First-principles data

Ta2Si3C5 (P3m1, No. 156), -2.25% strain applied along the [0001] axis
functional: r²SCAN
average transverse strain: 0.483 %

ScInN2 (R3m), +0.75% uniaxial strain along [0001]
functional: r²SCAN
average transverse strain: -0.192 %

2H β-CuCNS, -4.5% strain applied along the [11-20] axis
functional: HSE
average transverse strain: 1.351 %

Co2HfSi2 (I4/mmm, No. 139), +3% strain applied along the [110] axis
functional: r²SCAN
average transverse strain: -0.674 %

CdI2-type HfS2, +2% strain applied along the [1-100] axis
functional: r2SCAN+D3(BJ)
average transverse strain: -0.347 %

Hf4MgC2As (P-6m2), +1.6% uniaxial strain along [0001]
functional: r²SCAN
average transverse strain: -0.315 %

Sr4SnTe5 (I4/mmm, No. 139), -0.75% strain applied along the [001] axis
functional: r²SCAN
average transverse strain: 0.080 %

MgHg5Te6 (P3m1, No. 156), +1.5% strain applied along the [11-20] axis
functional: r²SCAN
average transverse strain: -0.530 %

CuBS2 (I-42d), -1% uniaxial strain along [110]
functional: r²SCAN
average transverse strain: 0.252 %

MoRuCo (P63/mmc, No. 194), +1.5% strain applied along the [1-100] axis
functional: r²SCAN
average transverse strain: -0.416 %

FeB (Cmcm, No. 63), +1.5% strain applied along the [010] axis
functional: GGA-PBEsol
average transverse strain: -0.426 %